First-principles data

Q: What does GGA-PBE give for tetragonal barium zirconium telluride Ba3Zr2Te7 (space group I4/mmm)?
A: The volume of the conventional unit cell is 909.2 Å³ and the number of formula units Z is 2.

Q: What does DFT-LDA give for rock-salt LuS (space group Fm-3m)?
A: The volume of the conventional unit cell (8 atoms) is 146.4 Å³.